Compound; Symmetry; System; Method; Remark; ω_max(Γ) [1/cm]; measured
trigonal ScAgSe2; P3m1, #156; -; GGA-PBEsol; without LO-TO splitting; 258; -
α-PbO2-type TiO2; -; -; GGA-PBEsol; without LO-TO splitting; 806; TiO2 (rutile, P42/mnm): highest zone-centre phonon = 826 cm⁻¹ (Raman-active B2g mode)
orthorhombic CdBe3SeTe3; Amm2, #38; -; PBEsol+D3(BJ); without LO-TO splitting; 526; -
orthorhombic Hf3NbCN3; Amm2, #38; -; GGA-PBEsol; without LO-TO splitting; 658; -
TiMoGe2Si2; Amm2; -2% uniaxial strain along [001]; CHGNet 0.3.0 (machine-learned potential); without LO-TO splitting; 256; -
tetragonal BiNiRhO6; P42nm, #102; -; r2SCAN+U; without LO-TO splitting; 695; -
purple plague (AuAl2); Fm-3m; -; HSEsol+SOC; without LO-TO splitting; 272; -
AgCuAl2Se4; I-42m; -; r2SCAN meta-GGA; without LO-TO splitting; 385; -
Ag2InGaO4; P-3m1; -; r2SCAN meta-GGA; without LO-TO splitting; 670; -
orthorhombic Ba2ScNbO6; Amm2, #38; ε_biax = -3% in the (010) plane; GGA-PBEsol; without LO-TO splitting; 816; -
orthorhombic Ag2HgGeSe2Te2; Fmm2, #42; under uniaxial strain of +3% in the [100] direction, other dimensions fixed; SG4; without LO-TO splitting; 230; -
hexagonal Zr2Se; P63/mmc, #194; -; r2SCAN meta-GGA; without LO-TO splitting; 243; -
rhombohedral BaMg2(AsO4)2; R-3, #148; -; r2SCAN meta-GGA; without LO-TO splitting; 909; -
trigonal Mg4Sb2O9; P-3c1, #165; -; r2SCAN meta-GGA; without LO-TO splitting; 737; -
cubic RhZn; Pm-3m, #221; -; GGA-PBEsol; without LO-TO splitting; 234; -
PtSe2; P-3m1; -; BEEF-vdW; without LO-TO splitting; 216; -